{"compound": "n = 3 Ruddlesden-Popper Mn₃Ca₄O₁₀", "method": "r²SCAN+U, harmonic", "S_vib (298 K, r2SCAN+U) [J/(mol K)]": 299, "minimum phonon frequency over cell-doubling q-points calculated with r2SCAN+U (negative values indicate imaginary modes) [cm^-1]": 30, "upper limit over lower limit of the lowest-frequency gap in the r2SCAN+U phonon spectrum (set to 1 without a gap)": 1, "highest Γ-point phonon frequency without LO-TO splitting (r2SCAN+U) [cm^-1]": 781, "frequency of the most unstable phonon mode from r²SCAN+U (negative, or 0 if all modes are stable) [cm^-1]": 0, "r2SCAN+U frequency of the lowest zone-center optical mode (imaginary reported as negative) [cm^-1]": 53}